a study of an altermagnet's splitting in HSE06 (with r2SCAN+rVV10's k-mesh correction) run on Cu3 O8 Pd3 Tl2 in C2/c, monoclinic (remark: from a coarse k-mesh) finished: average altermagnetic splitting ⟨ΔE⟩ from HSE06 = 0.094 eV
DFT (PBEsol) run on perovskite potassium magnesium trifluoride, (001) in-plane biaxial strain of +2.4%, no out-of-plane cell relaxation finished: average in-plane normal stress (+ tensile, − compressive) = 3.755 GPa
Boltzmann equation in PET-OMAD (on a structure that the potential relaxed and DFT didn't) run on magnesium germanium nitride (MgGeN₂) in I-42d, tetragonal, temperature: 300 finished: phonon mean free path at which the normalized cumulative κL reaches 0.5 (BTE with an MLFF, T = 300 K) = 179.0 nm
hybrid DFT (HSE06) run on beryllium diphosphide (BeP₂) in I4₁/amd, tetragonal finished: total magnetic moment per atom = 0.00 μB per atom